crystal & symmetry & functional & magnetic moment per formula unit [μB] \\
\hline
Y$_{4}$FeAs$_{4}$O & P$\bar{4}$m2, No. 115 & r²SCAN+rVV10 & 0.00 \\
Bi$_{3}$O$_{2}$S$_{3}$ & C2/m, No. 12 & r²SCAN+rVV10 & 0.00 \\
Ba$_{2}$SiSe$_{4}$ & Pnma, No. 62 & r²SCAN+rVV10 & 0.00 \\
PdCr2Se4 & P-1 & r²SCAN+rVV10 & 0.00 \\